DFT results

DFT (r2SCAN) gives CdLa₅S₈ (I4̄) a volume of the conventional unit cell (Z = 2) of 671.3 Å³.